Simulation summary

Compound; Space group; Method; Real part ε_1 of the complex permittivity for 633 nm light; Imaginary permittivity ε″ at 633 nm
ScRuAs; #189; r2SCAN meta-GGA; 9.0; 19
LaGaSb2; #191; r²SCAN+rVV10; -1.6; 17
TiFeCo2; #123; r2SCAN meta-GGA; 9.5; 29
Sn5BiSb4; I4/mmm; r²SCAN+rVV10; -37; 21
Sr2Ag3Sn; Pmc21; r2SCAN meta-GGA; -3.6; 18
CaIrGe3; I4mm; r2SCAN meta-GGA; -8.7; 15
VMnRuZn; #216; r2SCAN meta-GGA; 7.5; 22
Ca2ZnGa; #225; r2SCAN meta-GGA; -6.7; 13